First-principles data

SrSn3Ti4O12 (space group Amm2), at 16 GPa
functional: GW (G0W0 from r²SCAN)
computed smallest direct gap: 2.264 eV

W2Se3S (space group P-6m2)
functional: r²SCAN and r²SCAN+rVV10
largest Pockels coefficient: 0.16 pm/V
largest n3r: 8.48 pm/V
largest n3r over the permittivity along the field: 0.60 pm/V

Y6C4Te (space group Cmcm)
functional: r²SCAN
states at the Fermi level: 0.22 per eV per atom

Ga2AuMgSr (space group Imm2)
functional: r²SCAN
colour CIELAB (L*): 82
colour CIELAB (a*): -7
colour CIELAB (b*): 0.00
colour CIELAB (C*): 7

BiY6As2Te3 (space group C2/m)
functional: r²SCAN+rVV10
field gradient Vzz (Bi): 6.27 ×10²¹ V/m²
field gradient's asymmetry (Bi): 0.63
quadrupole coupling size (Bi): 64.0 MHz
highest NQR line (Bi): 10.3 MHz
field gradient Vzz (As): -1.31 ×10²¹ V/m²
field gradient's asymmetry (As): 0.50

Cr2Sc2Ba3P2O5 (space group I4/mmm), double counting: following, bands: r2scan, kelvin: 600
functional: r²SCAN+DMFT at 600 K, paramagnetic
paramagnet's gap by DMFT: 0.0 eV
lasting local moment by DMFT: 3.16 μB
instantaneous local moment by DMFT: 3.51 μB

Sc9Sn3C2 (space group P-3m1)
functional: r²SCAN
electrons outside the atoms per formula unit: 0.32

R3m InSe(0001) on P-421m BaSe3(101)
functional: r²SCAN+rVV10
work of separation: 0.29 J/m²
shortest distance across: 3.21 Å
interface dipole: 0.28 eV

TbMg (100) on a La2Si2O7 (011) substrate
functional: r²SCAN+rVV10
shortest distance across: 2.27 Å
interface dipole: 2.98 eV

Al4CuRh (space group P3m1)
functional: HSE
computed band gap: 0.00 eV

In2Tl3Br6 (space group C2/m)
functional: r²SCAN+rVV10
interband ε2 (3 eV): 2.2
interband ε2 (5 eV): 7.2

HfO2 (space group Pca21), Al–F complex (AlHf–FO)
functional: r²SCAN
lowest energy found relative to the nearest pair (charge 0, 3.26 Å apart): 0.51 eV
lowest energy found relative to the nearest pair (charge 0, 3.52 Å apart): 0.30 eV
lowest energy found relative to the nearest pair (charge 0, 4.02 Å apart): 0.46 eV
lowest energy found relative to the nearest pair (charge 0, 4.34 Å apart): 0.45 eV
lowest energy found relative to the nearest pair (charge 0, 4.46 Å apart): 0.34 eV
lowest energy found relative to the nearest pair (charge 0, 4.75 Å apart): 0.46 eV